DFT results

When trigonal Rb₃GdV₂O₈ in P-3m1 is calculated with DFT (r2SCAN), the net magnetic moment is 0.50 μB per atom.
We ran DFT (r2SCAN) on triclinic Ir₅Bi in P-1 and found that its density is 17.72 g/cm³, its energy above competing phases is 50 meV/atom, its cohesive energy is 6.28 eV/atom and its states at Fermi level is 0.73 per eV per atom.
When orthorhombic Ni₇Si₂P₅ in Pbcn is calculated with DFT (r2SCAN), the mean Bader basin volume (Ni) is 10.5 Å³, the mean Bader basin volume (Si) is 12.9 Å³ and the mean Bader basin volume (P) is 14.4 Å³.
When orthorhombic LaMn₂CmO₆ in Pmc2₁ is calculated with r²SCAN+U, the energy above hull is 5 meV/atom, the density is 8.08 g/cm³, the net moment is 1 μB per formula unit and the formation energy with spin-orbit coupling is -2.937 eV/atom.
When orthorhombic LiSnRuO₄ in Imma is calculated with DFT (r2SCAN), the field gradient Vzz (Ru) is -13.5 ×10²¹ V/m², the field gradient's asymmetry (Ru) is 0.97, the quadrupole coupling size (Ru) is 150 MHz and the highest NQR line (Ru) is 40.0 MHz.
We ran vdW-DF on cubic LaMn₂ in Fd-3m (remark: not the ground state) and found that its net magnetic moment is 1.94 μB per atom.
We ran r²SCAN+rVV10 with HSE06 band edges on a N dopant on a Te site (N_Te) in monoclinic Cu₂HgSiTe₂Se₂ in C2 (in the growth that favours it most) and found that its formation energy with Fermi level in mid gap is 3.14 eV.
We ran DFT (r2SCAN) on a (001)-oriented tetragonal Li₂MgMn₃GeAs₂ surface in P4/nmm and found that its work function is 2.70 eV.
When Bi2TiO5 in C2/c is calculated with DFT (r2SCAN), the electron Frohlich coupling is 3.09, the electron polaron binding is 154 meV, the electron polaron mass is 1.9 m_e, the hole Frohlich coupling is 7.17 and the mean longitudinal polar phonon is 48 meV.
When Y3CuTe5 in Cm is calculated with DFT (r2SCAN), the formation energy is -1.39 eV per atom.
We ran r²SCAN with HSE06 band edges on N on O's site in Ag2CuAsO4 in P1 (site 1a at 0.09 0.26 0.26, in the growth that favours it most) and found that its formation energy with Fermi level in mid gap is 3.47 eV.
When orthorhombic Sc₂ZrMoO₈ in Cmmm is calculated with DFT (r2SCAN), the quadrupole coupling size (Zr) is 67.1 MHz, the highest NQR line (Zr) is 18.2 MHz, the field gradient Vzz (Mo) is -6.71 ×10²¹ V/m², the field gradient's asymmetry (Mo) is 0.79, the quadrupole coupling size (Mo) is 3.57 MHz and the highest NQR line (Mo) is 0.978 MHz.
When orthorhombic La₂Al₂GeS₈ in Cmc2₁ is calculated with DFT (r2SCAN), the static dielectric constant is 13.7.
When HfTiZn4 in Pmmm is calculated with DFT (PBEsol), the bulk modulus is 119 GPa.
When orthorhombic MgSnS₂ in Pmmm is calculated with MACE-MPA-0 (machine-learned potential), the formation energy is -0.85 eV per atom.
We ran r²SCAN+rVV10 on a (01-13)-oriented trigonal ordered Ga₀.₅Al₀.₅N surface in P3m1 and found that its surface energy is 2.94 J/m².